Simulation summary

Sm2BaSe4 (100) in Pnma by r²SCAN+rVV10 (remark: 4f levels left out) => E_vac − E_CBM (semilocal DFT) 2.83 eV, depth of the valence band maximum below the vacuum level in semilocal DFT 4.48 eV
NiO (nickel(II) oxide) in Cmcm by HSEsol => theoretical band-gap energy 3.2 eV; vs measured: NiO (rock-salt, Fm-3m): band gap 4.0 eV (approximate, gap for the d states)
PbAg2Rb3Cl9 in P-3m1 by r²SCAN+rVV10 => Ag 4d partial density of states at the Fermi level per eV per Ag atom 0.87, Pb 6s partial density of states at the Fermi level per eV per Pb atom 0.20, Pb 6p partial density of states at the Fermi level per eV per Pb atom 0.079, Cl 3p partial density of states at the Fermi level per eV per Cl atom 0.33
NbRbO2 (0001) in P63/mmc by r2SCAN => VBM depth below vacuum 2.6 eV
Au2CaF12 in C2 by r²SCAN+rVV10 => second-order elastic constant C11 26.8 GPa, second-order elastic constant C12 14.5 GPa, second-order elastic constant C13 16.0 GPa, second-order elastic constant C22 28.4 GPa, second-order elastic constant C23 13.6 GPa, second-order elastic constant C33 39.6 GPa
TiAl/GaSb(110) Schottky contact by r2SCAN => specific interfacial energy 0.69 J m⁻²
zinc-blende indium arsenide in F-43m, structure relaxed with r2SCAN+rVV10 by r²SCAN0 => theoretical smallest direct gap 1.21 eV; vs measured: band gap 0.35 eV (bulk)
BaMnP2S8 in P-3, (10-10) surface, 10.0 Å film by r²SCAN+rVV10 => highest spin magnetic moment among all atomic sites 3.497 Bohr magnetons